formula; symmetry; functional; remark; result
CuMn4AlSe8; F-43m; DFT-r2SCAN; -; "conventional cell volume 1193 Å³; number of formula units Z 4"
KLa2CuS4; Cmcm; r2SCAN+rVV10; -; unit cell volume (Z = 4) 816.3 Å³
Al5SbPAs3; Cm; GFN1-xTB (tight binding); -; "unit-cell volume 443.5 Å³; number of formula units Z 2"
LiTlPbO4; Imma; DFT-HSE06; -; unit cell volume (Z = 4) 398.2 Å³
Y2Mn3NiSi4; P-4m2; DFT-r2SCAN; doubtful; unit cell volume (10 atoms) 157.9 Å³
rhombohedral nickel carbide; -; DFT (LDA); -; "unit cell volume (hexagonal axes, 24 atoms) 220.4 Å³; volume per atom 9.185 Å³"
UNTe; P4/nmm; r2SCAN+rVV10; -; unit-cell volume (6 atoms) 122.3 Å³
Li7CuCl8; Fm-3m; DFT-r2SCAN; -; "cell volume 1067 Å³; number of formula units Z 4"
ZrGeHf4O12; I222; MACE-MPA-0 (machine-learned potential); -; "conventional cell volume 828.4 Å³; number of atoms in the cell 36"
Y8Ir6CuAu; I4/mmm; PET-OMat-S (machine-learned potential); -; cell volume (Z = 2) 662.1 Å³
body-centered tetragonal indium; -; DFT-PBEsol; doubtful; "unit cell volume (2 atoms) 51.58 Å³; volume per atom 25.79 Å³"
Au5Pt; P4/mmm; DFT-PBEsol; -; "volume of the conventional unit cell 99.88 Å³; number of atoms in the cell 6"
GaAl3N4; P3m1; r2SCAN+rVV10; -; "volume of the conventional unit cell 84.88 Å³; number of atoms in the cell 8"
CuGaTeS; Cc; DFT-r2SCAN; -; cell volume V (Z = 4) 361.8 Å³
CaNiSb; Pnma; DFT-r2SCAN; -; "conventional cell volume 247.2 Å³; number of formula units Z 4"
galena (PbS); Fm-3m; PET-MAD-S 1.6 (machine-learned potential); -; "cell volume V 214.2 Å³; number of formula units Z 4"
Na2AgYCl6; R3; r2SCAN+rVV10; -; "volume of the conventional unit cell (hexagonal axes) 749.7 Å³; number of atoms in the cell 30; volume per atom 24.99 Å³"
CsAu3S2; P-3m1; DFT-r2SCAN; -; "cell volume 180.2 Å³; number of formula units Z 1; volume per atom 30.03 Å³"
Ti3Ru3AsP2; P-6; r2SCAN+rVV10; -; cell volume (9 atoms) 125.5 Å³
Y6Cr2InN3; C2/m; DFT-HSE06; not the ground state; "conventional cell volume 497.9 Å³; number of atoms in the cell 24"
Sr2InTaO6; Fm-3m; PET-OMAD-S (machine-learned potential); -; "cell volume 543.0 Å³; number of formula units Z 4"
CuMgNi2O4; C2/m; r2SCAN+U; -; unit cell volume (Z = 2) 149.8 Å³
AuAg4; Immm; optB88-vdW; -; "cell volume (10 atoms) 176.6 Å³; volume per atom 17.66 Å³"
MgAuZn2; I-4m2; DFT (LDA); -; "conventional cell volume 120.7 Å³; number of formula units Z 2"
Sr6P3N; R-3c; DFT-r2SCAN; -; "volume of the conventional unit cell (hexagonal axes) 1804 Å³; number of formula units Z 6; volume per atom 30.06 Å³"
α-molybdenum monoboride; -; DFT-PBEsol; -; volume of the unit cell (16 atoms) 162.6 Å³
SnSi7; P-43m; GFN1-xTB (tight binding); -; cell volume (8 atoms) 183.7 Å³
Sc5Sb4Te; I4/m; DFT-PBEsol; -; "unit cell volume 489.9 Å³; number of formula units Z 2"
Na2MnNiO3; P212121; PBE+U; -; unit cell volume (28 atoms) 379.7 Å³
ZrWGe2Si2; C2/m; PET-OMAD-S (machine-learned potential); -; "conventional cell volume 187.5 Å³; number of formula units Z 2"
CuMn2AsSe4; Cm; DFT-PBEsol; -; "conventional cell volume 360.1 Å³; number of formula units Z 2"
(HF)4(ClF); P21; r2SCAN+D4; -; unit-cell volume (20 atoms) 217.6 Å³